DFT results

1. cubic Ir3 O9 Sr2 [I23]: HSE06 max. abs. magnetic moment per Ir atom (within atomic spheres) 0.31 Bohr magnetons
2. CsRb2HfBr8 [P2/m]: r²SCAN+rVV10 Hf 5d projected DOS at the Fermi level (states/eV per Hf atom) 0.00, Br 4p projected DOS at the Fermi level (states/eV per Br atom) 0.069